Calculated properties

GGA-PBEsol predicts that TiFeCoIn (F-43m, No. 216) has a density of states within about 0.2 eV of the Fermi energy of 0.313 states/eV per atom and an average vF of 2.143 10⁵ m/s.
PBEsol+SOC gives CoNi3Se4 (P-43m, No. 215) (ε_biax = -0.5% in the (110) plane) a density of states within about 0.2 eV of the Fermi energy of 0.772 states/eV per atom, a largest local spin magnetic moment μ_spin of 0.996 Bohr magnetons and a largest absolute orbital contribution to an atom's magnetic moment of 0.037 Bohr magnetons.